| formula | symmetry | system | theory | longest center-to-vertex distance in the Ir coordination polyhedron [angstrom] | εzz (z normal to the (001) plane) [%] |
|---|---|---|---|---|---|
| TiIr | #65 | biaxial ε∥ = -1.5%, (001) plane | r2SCAN | 3.046 | 1.026 |